{"compound": "Sc2AlN3", "space_group": "C2/m, No. 12", "method": "HSE06", "lowest optical phonon frequency at Γ (imaginary shown as negative) [1/cm]": 111.8}
{"compound": "HfTiMnAu", "space_group": "P4mm", "system": "on the lattice of HfTiMnNi", "method": "PBEsol", "lowest optical phonon frequency at Γ (imaginary shown as negative) [1/cm]": 121.0}
{"compound": "La3Tl2Ga", "space_group": "P-3m1, No. 164", "method": "PET-MAD-S 1.6 (machine-learned potential)", "lowest optical phonon frequency at Γ (imaginary shown as negative) [1/cm]": 31.69}
{"compound": "MoBiAs", "space_group": "C2/m, No. 12", "method": "PBEsol", "lowest optical phonon frequency at Γ (imaginary shown as negative) [1/cm]": 53.88}